Computed values

Q: What does r²SCAN give for perovskite terbium manganite (remark: 4f moments left out)?
A: The magnetic moment is 0.00 μB/formula unit.

Q: What does r²SCAN give for AcP (space group P63/mmc)?
A: The net magnetic moment is 0.00 μB per formula unit.

Q: What does r²SCAN give for DyNa2O6Tc (space group P21/c, #14) (remark: 4f moments left out)?
A: The net magnetic moment is 0.00 μB/formula unit.

Task: estimate the r2SCAN+U result for CrO6P2 (space group C2/m, #12).
Answer: magnetic moment 0.00 μB/formula unit

Task: estimate the r2SCAN+rVV10 result for HgMg2Se3 (space group I-4m2, #119).
Answer: magnetic moment 0.00 μB/formula unit

Q: What does r²SCAN give for Pd2TlTm3Y2 (space group I-42m, #121) (remark: 4f moments left out)?
A: The magnetic moment is 0.69 μB/formula unit.

Q: What does r²SCAN give for CoRh2Se4 (space group C2/m, #12) (remark: other calculations of this phase find no net moment)?
A: The magnetic moment is 2.87 μB per formula unit.

Q: What does GGA-PBEsol give for Sc3Te (space group Cmcm, #63)?
A: The net moment is 0.00 μB/formula unit.

Q: What does GGA-PBE give for HfO6SrTi2 (space group R32, #155) (remark: another spin order may be lower)?
A: The net moment is 1.59 μB/formula unit.

Task: estimate the GGA-PBEsol result for TiAlBrCl5 (space group P1) (remark: another spin order may be lower).
Answer: total spin moment 1.00 μB per formula unit

Task: estimate the GGA-PBEsol result for Ag3As3I2Sr4 (space group R3m, #160).
Answer: magnetic moment 0.00 μB per formula unit

Q: What does r²SCAN give for Cu2Mg2O12S3 (space group Pbcn, #60)?
A: The total magnetic moment is 0.00 μB/formula unit.

Task: estimate the r²SCAN result for AlBr5ClTi (space group P1, #1) (remark: another spin order may be lower).
Answer: magnetic moment per formula unit 1.00 μB

Task: estimate the r²SCAN result for Ca2CdCr3O9 (space group P21/m) (remark: another spin order may be lower).
Answer: net moment m per formula unit 6.0 μB

Q: What does r2SCAN+D3(BJ) give for O8RhSe2 (space group C2/m, #12) (remark: another spin order may be lower)?
A: The total magnetic moment is 1.00 μB/formula unit.

Task: estimate the rSCAN result for Ca2MgO6Rh (space group R-3, #148) (remark: not the ground state).
Answer: magnetic moment 2.99 μB/formula unit